Calculations on KScS$_2$ (P-3m1) with PBEsol (remark: without LO-TO splitting) yield a top zone-centre optical mode of 338 cm-1.
With HSE06, we obtain for Pb3Hg2ZnS6 (P3m1) (remark: without LO-TO splitting) a top zone-centre optical mode of 301 cm-1.
With r²SCAN, we obtain for NdCuOTe (P4/nmm) (remark: without LO-TO splitting) a top zone-centre optical mode of 459 cm-1.
With PBEsol, we obtain for Sc$_3$AlN$_4$ (I4/mmm) (at 5 GPa) (remark: without LO-TO splitting) a top zone-centre optical mode of 613 cm-1.